With HSE06, we obtain for P_Ge at the GaAs/Ge(001) heterointerface (1.55×10¹⁴ per cm²) an interface segregation energy E_seg with respect to bulk Ge of -0.17 eV.
Calculations on Bi in place of Si at the interface of NiSi(212) on Si(001) (0.56×10¹⁴ per cm²) with r2SCAN (remark: the contact is strongly strained; the reference site may not be converged; an idealized interface; this method failed its lab check) yield an interface segregation energy E_seg with respect to bulk Si of -0.89 eV and an E_seg (relative to bulk NiSi) of -1.78 eV.
With r2SCAN, we obtain for Sn in place of Ge or Si at the interface of Si0.75Ge0.25 on Si(110) (1.19×10¹⁴ per cm²) (remark: the alloy is an ordered stand-in) an interface segregation energy E_seg with respect to bulk Si of -0.02 eV, an E_seg (relative to bulk Si0.75Ge0.25) of -0.02 eV, a partition energy in Si0.75Ge0.25 relative to Si of 0.01 eV and a band line-up shift (Si0.75Ge0.25 minus Si) of 0.00 eV.
With r2SCAN, we obtain for SiO2/Si(001):B_Si, interface site, rough model (0.42×10¹⁴ per cm²) (remark: a nearly equal site gives another shift; an idealized interface; this method failed its lab check) an interface segregation energy E_seg with respect to bulk Si of -0.07 eV.
With r2SCAN, we obtain for Si(110)/NiSi2(110) heterointerface with In atoms occupying Si sites (0.8×10¹⁴ per cm²) (remark: an idealized interface; this method failed its lab check) an interface segregation energy E_seg with respect to bulk Si of -1.06 eV, an E_seg (relative to bulk NiSi2) of -0.24 eV and a change in the conduction-band Schottky barrier with dopant segregation (doped − undoped) of 0.02 eV.
Calculations on P substituting for Si at the Mo(110)/4H-SiC(0001) interface (1.22×10¹⁴ per cm²) with HSE06 (remark: the reference site may not be converged; a lone dopant may differ; an idealized interface; the same calculation in r2SCAN failed its lab check on Si and Ge) yield an interface segregation energy relative to bulk 4H-SiC of -1.93 eV.
With r2SCAN, we obtain for Se in place of Si at the interface of PtSi(001) on Si(001) (0.84×10¹⁴ per cm²) (remark: the reference site may not be converged; an idealized interface; this method failed its lab check) an interface segregation energy E_seg with respect to bulk Si of -1.95 eV, an E_seg (relative to bulk PtSi) of -2.55 eV and a partition energy in PtSi relative to Si of 0.60 eV.
With r2SCAN, we obtain for Er3Si5(11-21)/Si(001) interface with B substituted for Si (0.42×10¹⁴ per cm²) (remark: another sort of site lies lower; an idealized interface; this method failed its lab check) an interface segregation energy E_seg with respect to bulk Si of -0.54 eV, an E_seg (relative to bulk Er3Si5) of 0.04 eV and a change in the conduction-band Schottky barrier with dopant segregation (doped − undoped) of 0.00 eV.
Calculations on Pt in place of Ni at the interface of NiGe(212) on Ge(001) (1.55×10¹⁴ per cm²) with HSE06 (remark: the contact is strongly strained; an idealized interface; the same calculation in r2SCAN failed its lab check) yield an E_seg (relative to bulk NiGe) of -0.15 eV.
Calculations on In-for-Ge/Si substitution at the NiSi0.5Ge0.5(010)/Si0.5Ge0.5(001) heterointerface (0.81×10¹⁴ per cm²) with r2SCAN (remark: an idealized interface; this method failed its lab check) yield an E_seg (relative to bulk Si0.5Ge0.5) of -0.97 eV and an E_seg (relative to bulk NiSi0.5Ge0.5) of -0.15 eV.
With HSE06, we obtain for the Al0.25Ga0.75N/GaN(0001) heterojunction with an interfacial Bi_N defect (2.85×10¹⁴ per cm²) an E_seg (relative to bulk GaN) of -0.02 eV, an E_seg (relative to bulk Al0.25Ga0.75N) of -0.42 eV and a partition energy in Al0.25Ga0.75N relative to GaN of 0.39 eV.